First-principles data

With r2SCAN with HSE06 band edges, we obtain for Sb substituting for Ge in Be$_2$GeSiAs$_4$ (space group I-4) a unpaired electrons (charge +1) of 0.00 and a unpaired electrons (charge 0) of 1. With r2SCAN, we obtain for a (100)-oriented surface of chlorate of potash (KClO$_3$) (space group Pnma) (outermost layer O, subsurface Cl) an outer atoms move out from slab middle (O) of -0.09 Å.